Computed values

crystal  symmetry  system  method  remark  result  expt.
C<sub>12</sub>H<sub>14</sub>ClN<sub>3</sub>  P-1  -  r2SCAN+rVV10 shifted to the HSE06 gap  -  index of refraction at 33° to the b-axis for a wavelength of 589 nm 1.58; refractive index n for 589 nm light polarised almost normal to the a–b plane 1.84; refractive index at 589 nm in a direction 32° from the a axis 3.37  -
TiNbSnC  P-3m1  -  r2SCAN  -  unscreened Drude plasma energy 4.65 eV; smallest eigenvalue of the unscreened plasma frequency tensor 2.42 eV; lowest plasmon energy ħω_pl 16.95 eV; solar absorptance of an opaque sample 44 %; daylight transmittance of a 10 nm film 30 %; bandwidth of hyperbolic dispersion 0.00 eV  -
L12-ordered CrPt<sub>3</sub>  -  -  r2SCAN-L  -  mean density of states in a window of roughly ±0.4 eV centred on E<sub>F</sub> 1.141 states/eV per atom; DOS spin polarization near E<sub>F</sub> 52.14 %; maximum atom-resolved spin moment 2.917 Bohr magnetons  ordered moment 2.22 μB (for Cr, 300 K, ordered alloy)
Ta3Te  P21/m  (001) surface  r2SCAN  -  specific surface energy 0.04 J m⁻²  -
K4Ru2OBr10  I4/mmm  -  r2SCAN+rVV10  -  n(Br 4p) per atom summed over filled states 5.4; centroid of the occupied Br 4p PDOS (E<sub>VBM</sub> = 0) -1.92 eV  -
Li7TaO6  R3  -  r2SCAN  -  Fröhlich binding energy for holes 362 meV; electron polaron binding energy (Fröhlich model) 511 meV  -
Ti2RuAl3  P3m1  -  PET-OMAD-S (machine-learned potential)  without LO-TO splitting  top zone-centre optical mode 377 cm-1  -
Mn<sub>2</sub>FeCr<sub>3</sub>O<sub>8</sub>  R-3m  at T = 600 K  r2SCAN+U  -  frequency at 50% cumulative lattice thermal conductivity 77 cm-1; frequency at 90% cumulative lattice thermal conductivity 229 cm-1  -
Pt<sub>2</sub>AgCu<sub>3</sub>  P4/mmm  -  LDA  -  mean density of states in a window of roughly ±0.2 eV centred on E<sub>F</sub> 0.492 states/eV per atom  -
AgAlSiTe<sub>4</sub>  I-4  +0.8% [001] uniaxial strain  LAK  doubtful  directional harmonic mean hole mass ⟨1/m<sub>h</sub>*⟩⁻¹ 1.028 m_0  -
YGe<sub>3</sub>  Cmcm  +2% (100) biaxial strain, out-of-plane dimension fixed  HSE12s  -  theoretical electronic band gap 0.00 eV  -
AmOS  Cmce  -  r2SCAN  -  mean Bader charge on americium atoms 1.98 e; mean Bader charge on oxygen atoms -1.32 e; mean Bader charge on sulfur atoms -0.66 e  -